Q: What does PET-OMAD-S (machine-learned potential) give for Sc2ZrPd (P4/mmm, No. 123)?
A: The Voigt–Reuss–Hill shear modulus is 32.17 GPa, the isotropic Young's modulus in the Voigt–Reuss–Hill (VRH) scheme is 85.19 GPa, the single-crystal elastic constant C11 is 124.8 GPa, the single-crystal elastic constant C12 is 60.04 GPa, the single-crystal elastic constant C13 is 70.59 GPa and the single-crystal elastic constant C33 is 85.14 GPa.

Q: What does r2SCAN give for Pm6TeO12 (R-3, No. 148)?
A: The density of states effective mass for electrons is 0.81 m_0, the NC (300 K) is 1.8e+19 per cm³, the energy separation to the next conduction band is 1.53 eV, the effective mass of holes is 3.8 m_0, the hole DOS mass mdh is 11 m_0 and the Nv at 300 K is 9.3e+20 per cm³.

Q: What does r2SCAN+U give for K2MnU3O11 (R-3c, No. 167)?
A: The net magnetic moment μ is 0.3 μB per atom.

Q: What does r2SCAN give for Rb2LiAg3F12 (R-3, No. 148)?
A: The per-atom electron population of the occupied Rb(4p) states is 6.0, the centroid of the occupied Rb 4p PDOS (E_VBM = 0) is -7.03 eV, the per-atom electron population of the occupied Ag(4d) states is 8.9, the centroid of the occupied Ag 4d PDOS (E_VBM = 0) is -2.99 eV, the per-atom electron population of the occupied F(2p) states is 5.6 and the centroid of the occupied F 2p PDOS (E_VBM = 0) is -2.05 eV.

Task: estimate the r2SCAN+U result for Ag2NiF8 (P2_1/c, No. 14).
Answer: E_above_hull 0.0 meV per atom and density 4.89 g/cc

Task: estimate the PBEsol result for Pb2Ag2SeTeF2 (P4mm, No. 99).
Answer: lowest zone-centre optic mode frequency (negative when imaginary) 35.62 cm^-1

Q: What does r2SCAN+rVV10 give for amorphous Zr90Ge5Hf5 oxide (remark: a learned potential made the glass; this method failed its lab check; its conductivities tend to be low)?
A: The Allen-Feldman thermal conductivity at 100 K is 0.507 W/mK, the Allen-Feldman thermal conductivity at 150 K is 0.726 W/mK, the Allen-Feldman thermal conductivity at 200 K is 0.880 W/mK, the Allen-Feldman thermal conductivity at 250 K is 0.987 W/mK, the Allen-Feldman thermal conductivity at 400 K is 1.15 W/mK and the Allen-Feldman thermal conductivity at 500 K is 1.20 W/mK.

Q: What does HSE06+SOC give for electron carriers in YScF6 (Fm-3m, No. 225)?
A: The Seebeck coefficient α for a doping density of 1e+18/cm³ at 300 K is -746 uV/K, the Seebeck coefficient α for a doping density of 1e+19/cm³ at 300 K is -548 uV/K, the Seebeck coefficient α for a doping density of 1e+20/cm³ at 300 K is -351 uV/K and the Seebeck coefficient α for a doping density of 1e+21/cm³ at 300 K is -164 uV/K.

Q: What does HSE06 give for electron carriers in BaIn2O4 (P2_1/c, No. 14)?
A: The Seebeck coefficient α for a doping density of 1e+18/cm³ at 900 K is -476 uV/K, the Seebeck coefficient α for a doping density of 1e+19/cm³ at 900 K is -282 uV/K and the Seebeck coefficient α for a doping density of 1e+20/cm³ at 900 K is -113 uV/K.

Task: estimate the r2SCAN+U result for the (110) facet of RbMnO2 (P-1, No. 2) (terminated by Rb over Rb and Rb, from the bulk band edges).
Answer: conduction band minimum below the vacuum level -0.3 eV

Q: What does r2SCAN give for hafnium diarsenide (Pnma, No. 62)?
A: The L* (CIELAB colour) is 76, the a* value is -1, the b* value is 0.00 and the metric chroma C*ab is 1.

Q: What does r2SCAN give for Ag2AuSn2 (P-1, No. 2)?
A: The silver electric field gradient (Vzz) is -3.99 ×10²¹ V/m², the tin electric field gradient (Vzz) is -4.71 ×10²¹ V/m² and the electric field gradient asymmetry η at the tin nucleus is 0.46.

Q: What does r2SCAN+rVV10 give for Ca(N2H4)2(BH4)2 (C2/m, No. 12)?
A: The second-order elastic constant C11 is 36.2 GPa, the second-order elastic constant C12 is 11.9 GPa, the second-order elastic constant C13 is 10.6 GPa, the second-order elastic constant C22 is 41.6 GPa, the second-order elastic constant C23 is 16.3 GPa and the second-order elastic constant C33 is 33.1 GPa.

Task: estimate the r2SCAN result for Pt3Zn5 (Cmmm, No. 65).
Answer: shortest Pt–Zn bond length 2.55 Å

Q: What does r2SCAN give for the 121Sb Mössbauer spectrum of Ba2Pd6CuSb (C2/m)?
A: The Sb isomer shift δ (vs. InSb) is 1.87 mm/s, the Sb quadrupole interaction eQV_zz is 5.59 mm/s, the antimony electric field gradient (Vzz) is -12.8 ×10²¹ V/m² and the electric field gradient asymmetry η at the antimony nucleus is 0.14.

Q: What does MS2 give for half-Heusler LaPdBi?
A: The isotropic modulus of rigidity is 37.5 GPa, the E (polycrystalline average) is 97.3 GPa, the Poisson's ratio (polycrystalline average) is 0.296, the single-crystal elastic constant C11 is 143 GPa, the single-crystal elastic constant C12 is 47.7 GPa and the single-crystal elastic constant C13 is 47.7 GPa.
Experiment gives it a Young's modulus of 83 GPa (half-Heusler, polycrystal, spark plasma sintered, PEM).

Q: What does PBEsol give for CuPo (F-43m, No. 216)?
A: The heat of formation is 0.2 eV atom⁻¹.

Task: estimate the r2SCAN result for Ba3Sc2O7 (I4/mmm, No. 139).
Answer: average QTAIM charge of Ba 1.56 e, average QTAIM charge of Sc 2.06 e and average QTAIM charge of O -1.26 e

Task: estimate the r2SCAN result for Ca6MgIn5 (Cmmm, No. 65).
Answer: volume-specific absorption cross-section σ_abs/V of a small sphere in H₂O (400–700 nm) 22 μm²/μm³ and volume-specific absorption cross-section σ_abs/V of a small sphere in H₂O (700–1350 nm) 7.6 μm²/μm³

Q: What does r2SCAN+rVV10 with HSE06 band edges give for cubic SrS (100) on a cubic InAs (100) substrate?
A: The VBO (SrS − InAs) is -1.84 eV and the CBO (SrS − InAs) is 1.29 eV.

Task: estimate the r2SCAN+rVV10 with HSE06 band edges result for Tm on the Mg site in trigonal magnesium antimonide (Wyckoff site 1a, (x, y, z) = (0, 0, 0), atomic chemical potentials minimizing the defect formation energy).
Answer: defect formation energy ΔHD,q (q = +1, EF = EV) -0.31 eV and defect formation energy ΔHD,q (q = 0, EF = EV) 0.28 eV

Q: What does r2SCAN give for Y3Si2 (P4/mbm)?
A: The ρ(300 K) for 8 nm × 8 nm wire (r2SCAN, SOC-corrected where applicable) is 110.2 μΩ cm, the τ_Drude (300 K, r2SCAN, SOC-corrected where applicable) is 6.9 fs, the phonon-limited resistivity at 77 K from the Ziman formula (r2SCAN, including any spin-orbit correction) is 13.73 μΩ cm, the Drude plasma frequency from r2SCAN, SOC-corrected where applicable is 2.74 eV, the d ln ρe-ph/dT at T = 300 K (r2SCAN, SOC-corrected where applicable) is 0.371 % per K and the ρ_max/ρ_min over crystal directions is 1.28.

Task: estimate the SevenNet-l3i5 (machine-learned potential) result for Sr2Pd4ZnSi3 (P-4m2, No. 115).
Answer: Voigt–Reuss–Hill shear modulus 22.46 GPa, isotropic Young's modulus in the Voigt–Reuss–Hill (VRH) scheme 62.14 GPa, single-crystal elastic constant C11 113.0 GPa, single-crystal elastic constant C12 68.38 GPa, single-crystal elastic constant C13 80.88 GPa and single-crystal elastic constant C33 116.3 GPa

Task: estimate the r2SCAN result for Ti4RuAlC2 (P-6m2) (remark: doubtful).
Answer: ab-plane electron-phonon resistivity at 300 K 60.72 μΩ cm, c-axis electron-phonon resistivity at 300 K 81.04 μΩ cm, λe-ph 0.680 and 300 K electron mean free path 2.747 nm